Simulation summary

Task: estimate the r²SCAN+rVV10 result for NiTaF6 (space group C2/m).
Answer: max. atomic spin moment ms 1.058 Bohr magnetons

Task: estimate the r²SCAN+rVV10 result for K2TlScBr6 (space group No. 146).
Answer: basal-plane hole effective mass 1.9 m0 and mh* (∥ c) 4.9 m0

Q: What does r²SCAN+rVV10 give for Nb3WSe8 (space group No. 8)?
A: The Nb 4d orbital occupancy per atom is 4.1, the W 5d orbital occupancy per atom is 4.9, the occupied W 5d band centre relative to EF is -2.94 eV, the Se 4p orbital occupancy per atom is 4.3 and the occupied Se 4p band centre relative to EF is -3.11 eV.

Task: estimate the DFT (r2SCAN) result for amorphous Hf46Zr40Al14 oxide (remark: a learned potential made the glass).
Answer: low-frequency dielectric constant 20.593

Q: What does DFT (r2SCAN) give for Mg3Cu13 (space group No. 99)?
A: The ε″ (interband, 0.5 eV) is 186, the ε″ (interband, 0.75 eV) is 47, the ε″ (interband, 1 eV) is 17, the ε″ (interband, 1.25 eV) is 8.3, the ε″ (interband, 1.5 eV) is 4.6 and the ε″ (interband, 2 eV) is 4.2.

Q: What does r²SCAN + spin-orbit coupling give for Cu2In2SeS3 (space group No. 5) (remark: The undoped crystal's own electrons and holes change the coefficient by 10 μV/K or more up to 10¹⁹ per cm³ at 600 K and up to 10²⁰ at 900 K, and the second set's often at heavier doping and lower temperature too. Those values, of which some even have their sign reversed, hang on the gap, and on giving electrons and holes the same relaxation time. r2SCAN usually makes a gap too narrow. HSE06 gives these bands a gap of 1.09 eV)?
A: The smallest principal value of intrinsic σ/τ at 300 K is 0.0058 ×10¹⁸ per Ω m s, the smallest principal value of intrinsic σ/τ at 600 K is 0.27 ×10¹⁸ per Ω m s and the smallest principal value of intrinsic σ/τ at 900 K is 1.1 ×10¹⁸ per Ω m s.

Task: estimate the r²SCAN shifted to the HSE06 gap result for lithium tellurate (Li2TeO4) (space group No. 91).
Answer: ordinary refractive index at 589 nm 1.82 and real part of the refractive index for E ∥ c at 589 nm 1.81

Q: What does DD-RSH-CAM with spin-orbit coupling give for Ba3Sc2O6 (space group No. 139)?
A: The calculated energy band gap is 4.70 eV.

Task: estimate the hybrid DFT (HSE06) result for a Nb atom occupying an Al site (Nb(Al)) in a-La–Al–O (20 at.% La, 20 at.% Al and 60 at.% O) (remark: this method missed its lab check; a learned potential made the glass; only 2 of 6 sites gave a value).
Answer: site-to-site standard deviation of the vertical transition level (+1 → 0) relative to the valence band maximum 0.12 eV and site-to-site standard deviation of the vertical transition level (0 → -1) relative to the valence band maximum 0.01 eV

Task: estimate the r²SCAN+rVV10 result for Cd2As3I (space group C2/c).
Answer: F_vib(50 K) 23 meV/atom, F_vib(100 K) 16 meV/atom, F_vib(200 K) -11 meV/atom, F_vib(298 K) -50 meV/atom, F_vib(600 K) -211 meV/atom and F_vib(1000 K) -485 meV/atom

Task: estimate the DFT (r2SCAN) result for Ta2Nb3B6 (space group No. 65).
Answer: ρ × λ (worst axis) 14.7 ×10⁻¹⁶ Ω m²

Q: What does GW (G0W0 from r²SCAN) give for MgB2GeO6 (space group No. 148) (applied [1-100]–[0001] shear of +1.5%)?
A: The calculated direct gap Eg,dir is 7.861 eV.

Task: estimate the DFT (r2SCAN) result for EuRh2As2 (space group No. 139).
Answer: occupied As 4s band centre relative to EF -12.16 eV, As 4p orbital occupancy per atom 3.4 and occupied As 4p band centre relative to EF -4.51 eV

Q: What does r²SCAN+rVV10 give for C2H5N2Cl (space group Cmc21)?
A: The hull distance is 218 meV/atom, the E_coh per atom is 4.06 eV atom⁻¹ and the volumetric mass density is 1.47 g/cm^3.

Q: What does DFT (PBEsol) give for BaCaCdSb2 (space group Cmc21) (+3% uniaxial strain along [100])?
A: The strain energy Es is 5.503 meV/atom and the σ (uniaxial, tension positive) is 1.810 GPa.

Task: estimate the DFT (r2SCAN) result for SrSe3 (space group Aea2).
Answer: r2SCAN Eg w/o SOC 0.54 eV